DFT results

We ran r²SCAN on In3Ir2TiZr2 (Amm2) and found that its ΔE_hull is 22 meV per atom, its cohesion energy is 5.36 eV atom⁻¹, its N(E_F) is 0.28 per eV per atom, its Sommerfeld constant without mass enhancement is 5.28 mJ/(mol K²), its crystallographic density D_x is 10.29 g cm⁻³ and its formation energy with SOC is -0.670 eV atom⁻¹.

We ran r²SCAN on Al2PdIr2MnTi2 (P-4m2) and found that its ΔE_hull is 0.0 meV per atom, its cohesion energy is 5.63 eV atom⁻¹, its N(E_F) is 0.30 per eV per atom, its Sommerfeld constant without mass enhancement is 5.76 mJ/(mol K²), its crystallographic density D_x is 10.4 g cm⁻³ and its formation energy with SOC is -0.860 eV atom⁻¹.

When VGdB4 (Pbam) is calculated with r²SCAN, the ΔE_hull is 7 meV per atom, the cohesion energy is 6.30 eV atom⁻¹, the N(E_F) is 0.21 per eV per atom, the Sommerfeld constant without mass enhancement is 2.94 mJ/(mol K²) and the crystallographic density D_x is 6.85 g cm⁻³.

We ran PBEsol+DMFT on FeScSi (P-62m) and found that its Sommerfeld coefficient γ is 8.181 mJ/(mol K²).

We ran r²SCAN on Al8Mn4Zr (I4/mmm) and found that its ΔE_hull is 33 meV per atom, its cohesion energy is 3.99 eV atom⁻¹, its N(E_F) is 0.48 per eV per atom, its Sommerfeld constant without mass enhancement is 14.8 mJ/(mol K²) and its crystallographic density D_x is 4.51 g cm⁻³.

We ran r²SCAN on Mn2TbSi2 (I4/mmm) and found that its vibrational entropy at 50 K is 9.5 J/(mol K), its vibrational entropy at 100 K is 38.5 J/(mol K), its vibrational entropy at 200 K is 95.5 J/(mol K), its vibrational entropy at 298 K is 138.0 J/(mol K), its vibrational entropy at 600 K is 220.0 J/(mol K) and its vibrational entropy at 1000 K is 283.0 J/(mol K).

When InSb2Se (Pm) is calculated with r²SCAN+rVV10, the ΔE_hull is 91 meV per atom, the cohesion energy is 2.97 eV atom⁻¹, the N(E_F) is 0.30 per eV per atom, the Sommerfeld constant without mass enhancement is 2.80 mJ/(mol K²), the crystallographic density D_x is 6.37 g cm⁻³ and the formation energy with SOC is -0.235 eV atom⁻¹.

When PbSnFe (Ima2) is calculated with PBEsol+DMFT, the Sommerfeld coefficient γ is 63.51 mJ/(mol K²).

We ran PBEsol+DMFT on Rh6Mg2C (Fm-3m) and found that its Sommerfeld coefficient γ is 18.423 mJ/(mol K²).

We ran PBEsol+DMFT on PdSe2F (C2221) (uniaxial [100] strain of +3%) and found that its Sommerfeld coefficient γ is 4.648 mJ/(mol K²).

We ran r²SCAN on AlZnAgF6 (P-31c) and found that its vibrational entropy at 50 K is 27.0 J/(mol K), its vibrational entropy at 100 K is 72.9 J/(mol K), its vibrational entropy at 200 K is 157.5 J/(mol K), its vibrational entropy at 298 K is 225.9 J/(mol K), its vibrational entropy at 600 K is 366.3 J/(mol K) and its vibrational entropy at 1000 K is 477.0 J/(mol K).

We ran r²SCAN on La2Fe2C3 (C2/m) and found that its ΔE_hull is 119 meV per atom, its cohesion energy is 5.83 eV atom⁻¹, its N(E_F) is 0.39 per eV per atom, its Sommerfeld constant without mass enhancement is 6.37 mJ/(mol K²) and its crystallographic density D_x is 6.79 g cm⁻³.